Calculated properties

chromium tetraboride (100)/dimolybdenum nitride (101) interface
functional: r2SCAN+rVV10
work of separation: 5.94 J/m²
shortest distance across: 2.12 Å
contact potential: 1.85 eV

Im-3m Nb(100) on R-3m CuAlO2(01-12)
functional: r2SCAN+rVV10
remark: this method failed a lab check: work of separation
work of separation: 1.78 J/m²

Cu3Au(111)/ditungsten carbide (010) interface
functional: r2SCAN+rVV10
work of separation: 3.87 J/m²
shortest distance across: 1.99 Å
contact potential: 0.23 eV

4H silicon carbide (0001)A/zinc orthostannate (101) [spinel (111)] interface
functional: r2SCAN+rVV10
work of separation: 5.13 J/m²
shortest distance across: 1.71 Å

Mo(110) on LaAlO3(11−20) (rhombohedral perovskite structure)
functional: r2SCAN+rVV10
remark: this method failed a lab check: a work of adhesion's change between two substrates
work of separation: 1.91 J/m²
work of adhesion (at most twice the metal's surface energy): 1.91 J/m²
contact angle: 116 degrees

hexagonal molybdenum disulfide (0001)/molybdenum diselenide (0001) interface
functional: r2SCAN+rVV10
work of separation: 0.38 J/m²
shortest distance across: 3.62 Å
interface dipole: 0.07 eV

lead selenide (100)/antimony telluride (0001) interface, lattice match 2
functional: r2SCAN+rVV10
work of separation: 0.342 J/m²
shortest distance across: 3.49 Å
interface dipole: -0.0429 eV

R-3m CdCN2(01-12) on P63/m LaBr3(10-11)
functional: r2SCAN+rVV10
work of separation: 0.35 J/m²
shortest distance across: 2.42 Å
interface dipole: -0.82 eV

tantalum(110)/BaAgP(11-20) interface, lattice match 2
functional: r2SCAN+rVV10
remark: this method failed a lab check: work of separation
work of separation: 2.48 J/m²

LuMg(100)/hexagonal gallium nitride (10-10) interface, lattice match 2
functional: r2SCAN+rVV10
remark: this method failed a lab check: work of separation
work of separation: 2.90 J/m²

hexagonal copper aluminum oxide (10-10)/Ba3As2O8(01-15) interface
functional: r2SCAN+rVV10
work of separation: 1.12 J/m²
shortest distance across: 1.93 Å
interface dipole: 1.35 eV

platinum disulfide (0001)/RbErO2(0001) interface
functional: r2SCAN+rVV10
work of separation: 0.428 J/m²
shortest distance across: 3.51 Å
interface dipole: 3.54 eV

Pt2Te3(0001)/SrSi6N8(010) interface
functional: r2SCAN+rVV10
remark: this method failed a lab check: work of separation
work of separation: 0.29 J/m²

aluminum phosphate (10-10)/Zn2PN3(100) interface
functional: r2SCAN+rVV10
work of separation: 0.356 J/m²
shortest distance across: 2.02 Å
interface dipole: -0.182 eV

sodium pentasulfide (110)/bismuth indate (100) interface
functional: r2SCAN+rVV10
work of separation: 0.62 J/m²
shortest distance across: 2.24 Å
interface dipole: -0.87 eV

P4/nmm LaOBr(001) on F-43m CdS(100)
functional: r2SCAN+rVV10
work of separation: 0.47 J/m²
shortest distance across: 2.98 Å
interface dipole: 0.06 eV